DFT results

MoB (112)–CoAl (110) interface by r²SCAN+rVV10 => interfacial cleavage energy 3.90 J/m2, adhesion work (no more than twice the surface energy of the metal) 3.90 J/m2, equilibrium contact angle 63 deg, interface spacing 1.65 Å
LiZn (111) (Fd-3m) grown on Ga₂O₃ (0001) (R-3c) by r²SCAN+rVV10 (remark: this method failed a lab check: work of separation) => work of separation (WoS) 2.09 J/m2
R-3m Sb2Te3(0001) on Fm-3m PbS(111) by r²SCAN+rVV10 => work of separation (WoS) 0.320 J/m2, shortest nearest-neighbor distance across the interface 3.50 Å
Hf(0001) on NaCl(110) (rock salt structure) by r²SCAN+rVV10 (remark: this method failed a lab check: a work of adhesion's change between two substrates) => interfacial cleavage energy 0.74 J/m2, adhesion work (no more than twice the surface energy of the metal) 0.74 J/m2, equilibrium contact angle 131 deg
LiI (111) (Fm-3m) grown on CaAgAs (10-10) (P-62m) by r²SCAN+rVV10 => work of separation (WoS) 1.03 J/m2, shortest nearest-neighbor distance across the interface 2.71 Å, potential step due to the interface dipole -0.379 eV
YCuS₂ (100) (Pnma) grown on BaSrTi₂O₆ (110) (I4mm) [perovskite (100)] by r²SCAN+rVV10 => work of separation (WoS) 1.06 J/m2, shortest nearest-neighbor distance across the interface 2.25 Å, potential step due to the interface dipole 1.48 eV
ScPt (110) (Pm-3m) grown on SrZrN₂ (10-14) (R-3m) by r²SCAN+rVV10 (remark: this method failed a lab check: work of separation) => work of separation (WoS) 1.71 J/m2
NbIr (101) (P4/mmm) grown on Al₂O₃ (0001) (R-3c) by r²SCAN+rVV10 (remark: this method failed a lab check: work of separation) => work of separation (WoS) 2.09 J/m2
R-3m Bi2Se3(0001) on R-3m BaGeF6(11-20) by r²SCAN+rVV10 => work of separation (WoS) 0.20 J/m2, shortest nearest-neighbor distance across the interface 2.91 Å, potential step due to the interface dipole 0.01 eV
Cu (111) (Fm-3m) grown on Ga₂Se₃ (010) (Cc) by r²SCAN+rVV10 (remark: this method failed a lab check: work of separation) => work of separation (WoS) 1.33 J/m2
corundum-structured In₂O₃ (11−20)–Ag (111) interface by r²SCAN+rVV10 (remark: this method failed a lab check: a work of adhesion's change between two substrates) => interfacial cleavage energy 1.17 J/m2, adhesion work (no more than twice the surface energy of the metal) 1.17 J/m2, equilibrium contact angle 93.1 deg
corundum-structured In₂O₃ (0001)–Pd (001) interface by r²SCAN+rVV10 (remark: this method failed a lab check: a work of adhesion's change between two substrates) => interfacial cleavage energy 1.58 J/m2, adhesion work (no more than twice the surface energy of the metal) 1.58 J/m2, equilibrium contact angle 104 deg
Sc₂C (0001) (P-3m1) grown on Ca₂V₂O₇ (001) (P-1) by r²SCAN+rVV10 (remark: this method failed a lab check: work of separation) => work of separation (WoS) 3.19 J/m2
TaSb₂ (20-1) (C2/m) grown on Ag (100) (Fm-3m) by r²SCAN+rVV10 => work of separation (WoS) 1.57 J/m2, shortest nearest-neighbor distance across the interface 2.66 Å, work function difference (TaSb₂ minus Ag) 0.587 eV
NaTmS₂ (10-14) (R-3m) grown on CaS (100) (Fm-3m) by r²SCAN+rVV10 => work of separation (WoS) 1.26 J/m2, shortest nearest-neighbor distance across the interface 2.74 Å, potential step due to the interface dipole 0.378 eV
Ti₄O₅ (001) (I4/m) grown on TiC (100) (Fm-3m) by r²SCAN+rVV10 => work of separation (WoS) 3.77 J/m2, shortest nearest-neighbor distance across the interface 2.01 Å, work function difference (Ti₄O₅ minus TiC) -2.42 eV
CaTiO₃ (100) (Pnma) grown on InAs (110) (F-43m) by r²SCAN+rVV10 => work of separation (WoS) 0.420 J/m2, shortest nearest-neighbor distance across the interface 2.20 Å, potential step due to the interface dipole -0.736 eV
LiTaO₃ (10−10)–Mg (0001) interface by r²SCAN+rVV10 (remark: this method failed its lab check) => interfacial cleavage energy 1.11 J/m2, adhesion work (no more than twice the surface energy of the metal) 1.11 J/m2, equilibrium contact angle 48 deg
AlF₃ (01−12)–Ru (0001) interface by r²SCAN+rVV10 (remark: this method failed a lab check: a work of adhesion's change between two substrates) => interfacial cleavage energy 0.58 J/m2, adhesion work (no more than twice the surface energy of the metal) 0.58 J/m2, equilibrium contact angle 145 deg
Nb₃B₄ (101) (Immm) grown on Bi₂O₃ (11-1) (P2₁/c) by r²SCAN+rVV10 (remark: this method failed a lab check: work of separation) => work of separation (WoS) 2.64 J/m2
Pt (100) (Fm-3m) grown on SrHfO₃ (010) (Pnma) by r²SCAN+rVV10 (remark: this method failed a lab check: work of separation) => work of separation (WoS) 2.01 J/m2
ZnRh₂O₄ (100) (Fd-3m) grown on CuGaO₂ (01-12) (R-3m) by r²SCAN+rVV10 => work of separation (WoS) 1.36 J/m2, shortest nearest-neighbor distance across the interface 1.93 Å, potential step due to the interface dipole 0.591 eV
LaN (100) (Fm-3m) grown on SiGe (110) (F-43m) by r²SCAN+rVV10 => work of separation (WoS) 1.35 J/m2, shortest nearest-neighbor distance across the interface 1.71 Å, potential step due to the interface dipole -2.48 eV
YNiBi (110) (F-43m) grown on ZrSe₃ (001) (P2₁/m) by r²SCAN+rVV10 => work of separation (WoS) 1.24 J/m2, shortest nearest-neighbor distance across the interface 2.38 Å
bilayer In2Se5 by r²SCAN+rVV10 (remark: this method failed a lab check: work of separation) => reversible work of separation per unit interface area 0.323 J/m2
AlF₃ (01-12) (R-3c) grown on BeF₂ (10-10) (P3₁21) by r²SCAN+rVV10 => work of separation (WoS) 2.15 J/m2, shortest nearest-neighbor distance across the interface 1.55 Å, potential step due to the interface dipole 1.20 eV
SrIn₂P₂ (10-10) (P6₃/mmc) grown on KDyS₂ (10-14) (R-3m) by r²SCAN+rVV10 => work of separation (WoS) 0.67 J/m2, shortest nearest-neighbor distance across the interface 2.52 Å, potential step due to the interface dipole 0.43 eV
MgO (100) (Fm-3m) grown on Li₂CeN₂ (0001) (P-3m1) by r²SCAN+rVV10 => work of separation (WoS) 1.10 J/m2, shortest nearest-neighbor distance across the interface 1.86 Å, potential step due to the interface dipole 0.92 eV
P-3m1 CaCd2As2(10-11) on P-31m CaSb2O6(10-11) by r²SCAN+rVV10 => work of separation (WoS) 0.88 J/m2, shortest nearest-neighbor distance across the interface 2.21 Å, potential step due to the interface dipole -0.73 eV
Rb₂S (110) (Fm-3m) grown on RbLaS₂ (10-14) (R-3m) by r²SCAN+rVV10 => work of separation (WoS) 0.438 J/m2, shortest nearest-neighbor distance across the interface 2.94 Å, potential step due to the interface dipole -0.856 eV
CsO (011) (Immm) grown on Nd₂O₂S (0001) (P-3m1), lattice match 2 by r²SCAN+rVV10 => work of separation (WoS) 0.225 J/m2, shortest nearest-neighbor distance across the interface 3.34 Å, potential step due to the interface dipole -0.504 eV
Pnma SrCO3(101) on Pnma NdBO3(101) by r²SCAN+rVV10 => work of separation (WoS) 1.73 J/m2, shortest nearest-neighbor distance across the interface 2.48 Å, potential step due to the interface dipole -0.209 eV